Calculated properties

r2SCAN+rVV10 run on La3BSe6 (Cmc21) finished: volume = 27.7 Å³ per atom
HISS run on monoclinic Ta10ZrV (C2/m) finished: volume = 18.1 Å³ per atom
r²SCAN run on orthorhombic TaFe5 (Cmmm) finished: volume = 12.5 Å³ per atom
r2SCAN+rVV10 run on trigonal KLiPtCl6 (P312) finished: volume = 25.9 Å³ per atom